DFT results

CaCo4In6 (space group I-42m, #121)
functional: DFT-r2SCAN
theoretical density: 7.34 g/cc

ordered WSe0.5S1.5 (space group Pm, #6), vacant Se site, at the chemical potential limit most favorable to the defect
functional: r2SCAN+rVV10 with HSE06 band edges
formation energy at the VBM for charge state 0: 1.81 eV
formation energy at the VBM for charge state -1: 2.85 eV
formation energy at the VBM for charge state -2: 4.44 eV

CuSnF6 (space group P-1, #2)
functional: PBEsol+U
high-frequency dielectric constant ε_∞: 2.47
phonon contribution to the static permittivity: 3.34
index of refraction: 1.57
birefringence: 0.050
R (below E_g): 0.049
electronic contribution to the polarizability: 8.41 Å³ per formula unit

Fm-3m Cu(100) on P-3m1 Hf2N2S(01-11)
functional: r2SCAN+rVV10
remark: this method failed a lab check: work of separation
separation work: 1.65 J/m²

FeIr3Ga2 (space group P4/mmm, #123)
functional: DFT-r2SCAN
remark: metallic, and in good metals electrons carry most of the heat
B/G: 2.75
longitudinal speed of sound: 4.90 km s⁻¹
sound velocity v_T (shear mode): 2.43 km s⁻¹
average elastic wave velocity v_m: 2.72 km s⁻¹
Debye temperature T_D: 339 K
κ_min: 0.95 W/m·K

Pa2Br8F (space group Immm, #71)
functional: r2SCAN+rVV10
V/N: 37.7 Å³/atom

Ni2PdZn3 (space group P4/mmm)
functional: DFT-r2SCAN
remark: metallic, and in good metals electrons carry most of the heat
B/G: 2.82
longitudinal speed of sound: 5.12 km s⁻¹
sound velocity v_T (shear mode): 2.51 km s⁻¹
average elastic wave velocity v_m: 2.82 km s⁻¹
Debye temperature T_D: 363 K
κ_min: 1.1 W/m·K

NiP2Se6 (space group C2, #5), mobile holes (h⁺)
functional: HSE06 with spin–orbit coupling
maximum PF/τ at 300 K: 8.0 ×10¹⁰ W/(m K² s)
maximum PF/τ at 600 K: 19 ×10¹⁰ W/(m K² s)
maximum PF/τ at 900 K: 28 ×10¹⁰ W/(m K² s)